Simulation summary

| Formula | Symmetry | Functional | Result |
|---|---|---|---|
| cubic perovskite CaHfO3 | Pm-3m | vdW-DF | volume of the conventional unit cell 70.82 Å³; number of atoms in the cell 5 |
| YbPd3B2 | #191 | PBEsol | volume of the conventional unit cell 81.31 Å³; number of formula units Z 1 |
| Cu3Ga2IrO6 | #193 | r2SCAN | volume of the conventional unit cell 271.4 Å³; number of formula units Z 2 |
| Ni3AuSn2 | #164 | HISS | volume of the conventional unit cell (Z = 1) 86.70 Å³ |